Crystal & Space group & Theory & Result \\
\hline
laurionite-type PbOHBr & - & r²SCAN & volume of the conventional unit cell (16 atoms) 308.5 Å³ \\
TiSi2 & Immm & PET-OMat-S (machine-learned potential) & cell volume V 85.43 Å³; number of atoms in the cell 6 \\